r2SCAN predicts that Ba4Pb2Zn4B14O31 in P1 has a per-atom electron population of the occupied Ba(5p) states of 5.9, an occupied Ba 5p band center relative to the valence band maximum of -10.70 eV, a per-atom electron population of the occupied Pb(6s) states of 1.8, an occupied Pb 6s band center relative to the valence band maximum of -5.38 eV, a per-atom electron population of the occupied Pb(6p) states of 1.0 and an occupied Pb 6p band center relative to the valence band maximum of -2.76 eV.

OFR2 gives substitutional Li on the vanadium site (Li_V) in Mg2VO4 in Fd-3m (25% Li doping) a DOS within ~0.4 eV of EF of 0.116 states/eV per atom, a total spin magnetic moment of the cell of 0.001 μ_B and a largest on-site spin moment of 0.000 μ_B.

r2SCAN predicts that CaSnTeO6 in P312 (remark: signs depend on the cell's orientation) has a r22^ion of 0.07 pm/V and a r41^ion of -0.04 pm/V.

r2SCAN predicts that Sc4FeAg in C2/c has a magnetic moment of 0.00 μ_B/atom.

PBEsol+D3 predicts that CdAlB4 in Immm has a DOS within ~0.2 eV of EF of 0.145 states/eV per atom.

r2SCAN+rVV10 predicts that YMnInSe3 in Cmcm has a magnetic moment of 0.00 μ_B/atom.

r2SCAN predicts that LaY2Ag4Sn4 in Immm has a plasma frequency of 2.82 eV, a vF,rms of 5.86 ×10⁵ m/s, a ρλ of 38.7 ×10⁻¹⁶ Ω m², a lowest plasma frequency ωp of 2.17 eV, a maximum plasma frequency of 3.38 eV and a ρ0λ along the best axis of 30.0 ×10⁻¹⁶ Ω m².

r2SCAN predicts that LiNiPaSe3 in P21/m has a distance to the convex hull of 28 meV/atom, an E_coh per atom of 4.60 eV atom⁻¹, a density ρ of 7.05 g/cc and a SOC-corrected formation energy of -1.249 eV atom⁻¹.

r2SCAN+U gives Ba3Fe2TiO9 in P6_3mc a NN Ti–O separation of 1.88 Å, a NN Fe–O separation of 1.89 Å and a NN Ba–O separation of 2.76 Å.

r2SCAN gives K2Cd(SeO3)2 in R-3m a frequency of the most intense IR-active phonon of 730 1/cm, a highest infrared intensity among the vibrational modes of 2916 km/mol, a total infrared absorption intensity of 4479 km/mol and a wavenumber of the highest-lying longitudinal polar phonon of 822 1/cm.

r2SCAN gives NiRuS4 in P2_1/c an elastic tensor component C46 of -2.4 GPa.

r2SCAN+rVV10 predicts that Ag(PF6)2 in P-1 has a theoretical 1L band gap of 1.15 eV and a theoretical smallest vertical gap between same-spin bands of the free-standing layer of 1.21 eV.